r²SCAN predicts that Ti3Fe2Pt (P4/mmm) has a volume of the conventional unit cell (6 atoms) of 81.88 Å³ and a volume per atom of 13.65 Å³.
HSE gives BaCaAu₄Si₄ (Cmmm) a volume of the conventional unit cell (20 atoms) of 401.3 Å³.
RPBE predicts that rhombohedral titanous fluoride (R3̄c) has a volume of the conventional unit cell (hexagonal axes) of 380.6 Å³ and a number of atoms in the cell of 24.
r2SCAN+D3(BJ)-ATM gives BaPdGe₃ (I4mm) a volume of the conventional unit cell of 215.1 Å³ and a number of atoms in the cell of 10.
HSE gives Zr₄SnC₂As (P6̄m2) a volume of the conventional unit cell of 136.5 Å³ and a number of formula units Z of 1.
GGA-PBEsol predicts that BaCa₃Mg₄Sb₄H₄ (I4mm) has a volume of the conventional unit cell of 685.2 Å³, a number of atoms in the cell of 32 and a volume per atom of 21.41 Å³.
r²SCAN predicts that CdIr₂Sn₂ (P3̄m1) has a volume of the conventional unit cell of 96.95 Å³ and a number of atoms in the cell of 5.
r²SCAN predicts that CsLa₃Ir₃Si₁₀ (Cmcm) has a volume of the conventional unit cell of 1499 Å³ and a number of atoms in the cell of 68.
r²SCAN gives TbHoN₂ (R3̄m) a volume of the conventional unit cell (hexagonal axes, 12 atoms) of 175.3 Å³.
r²SCAN predicts that Ni34Zn12N11 (Cmmm) has a volume of the conventional unit cell (114 atoms) of 1183 Å³.
GGA-PBEsol gives PbHg₂STe₂ (P3m1) a volume of the conventional unit cell (Z = 1) of 194.8 Å³.
vdW-DF-C09 gives MgZn₂CdS₃Se (Cm) a volume of the conventional unit cell (16 atoms) of 354.8 Å³ and a volume per atom of 22.17 Å³.